First-principles data

According to DFT-HSE06, Sn₂GeI₆ (space group P3̄1m) has a calculated energy band gap of 2.38 eV.
According to DFT-HSE06, CuAlSiSe4 (space group I-4) has an optical dielectric constant of 6.15, a refractive index of 2.48, a Δn of 0.040, an optical reflectivity at photon energies below Eg of 0.181 and an optical polarizability of 24.5 Å³ per formula unit.
At the DFT-r2SCAN level, sodalite-type tetracalcium trialuminate shows a compression modulus of 101 GPa.
According to r2SCAN shifted to the HSE06 gap, Cu₂InAlSe₂S₂ (space group P1) has a calculated absorption onset energy minus bandgap of 0.07 eV, a threshold energy for direct absorption of 10 per micrometer of 2.82 eV, a direct-transition absorption coefficient α(589 nm) of 4.0 per μm and an ideal solar cell efficiency for a 0.5 μm thick absorber with direct absorption only of 25.8 %.
According to G₀W₀@r2SCAN (with r2SCAN's spin-orbit coupling added), lead tellurite (space group P4₁) has a calculated smallest direct gap from G0W0 with spin-orbit coupling of 4.40 eV and a calculated direct QP gap minus fundamental QP gap (G_0W_0, SOC included) of 0.21 eV.
According to r2SCAN+rVV10, Lu2SnCl2 (space group P-3m1) has a volume of 26.6 A^3/atom.
At the DFT-r2SCAN level, clinoenstatite (magnesium metasilicate) shows a first-order pressure coefficient of the electronic gap of 38.1 meV/GPa, a calculated dE_g/d ln V of -4.29 eV, a calculated derivative of the smallest direct gap with respect to ln V of -4.29 eV and a bulk modulus B of 113 GPa. Experimentally, MgSiO3 (P21/c) has a bulk modulus of 111 GPa (clinoenstatite P21/c).
According to DFT-r2SCAN, a configurationally random alloy of SrSi₀.₆₂₅Ge₀.₃₇₅O₃ (space group C2/c) has a mean nearest-neighbor Si–O bond distance of 1.63 Å and a mean nearest-neighbor Ge–O bond distance of 1.75 Å.